Y₂GaAl (P2₁/m, monoclinic) / r2SCAN / shear modulus 43.7 GPa / Young's modulus 108 GPa / Poisson ratio 0.24 / density 4.62 g/cm³ / hydrostatic bulk modulus 68.2 GPa / universal anisotropy index 0.64
Ca2VO4 (I-42d) / r2SCAN+U / largest spin moment within a sphere 0.71 μB / mean spin splitting in the top 1 eV of filled states 0.000 eV / mean spin splitting in the bottom 1 eV of empty states 0.004 eV / best other order less best altermagnet 1.0 meV per magnetic atom